Computed values

Q: What does r²SCAN+rVV10 give for Lu2Bi2Hf3S12 [C2/m]?
A: The calculated smallest direct bandgap minus fundamental bandgap of an isolated layer is 0.03 eV, the monolayer ionization potential is 6.36 eV, the vacuum-level shift from one side of a freestanding layer to the other is 0.00 eV, the calculated ΔEg (free-standing 1L − bulk) is 0.49 eV and the net magnetic moment per unit area of a freestanding monolayer is 0 μB per nm².

Task: estimate the r²SCAN+rVV10 result for orthorhombic Tl2IBr [Pmma].
Answer: calculated smallest direct bandgap minus fundamental bandgap of an isolated layer 0.09 eV, monolayer ionization potential 5.06 eV, vacuum-level shift from one side of a freestanding layer to the other 0.00 eV, calculated ΔEg (free-standing 1L − bulk) 0.21 eV and net magnetic moment per unit area of a freestanding monolayer 0 μB per nm²

Q: What does vdW-DF-cx give for trigonal Si2O3Cl2 [P321]?
A: The calculated smallest direct bandgap minus fundamental bandgap of an isolated layer is 0.00 eV, the monolayer ionization potential is 8.14 eV, the vacuum-level shift from one side of a freestanding layer to the other is 0.00 eV, the calculated ΔEg (free-standing 1L − bulk) is 0.23 eV and the net magnetic moment per unit area of a freestanding monolayer is 0 μB per nm².

Task: estimate the r²SCAN+rVV10 result for 1T-SnSe2 [P-3m1].
Answer: calculated smallest direct bandgap minus fundamental bandgap of an isolated layer 0.35 eV, monolayer ionization potential 6.34 eV, vacuum-level shift from one side of a freestanding layer to the other 0.00 eV, calculated ΔEg (free-standing 1L − bulk) 0.20 eV and net magnetic moment per unit area of a freestanding monolayer 0 μB per nm²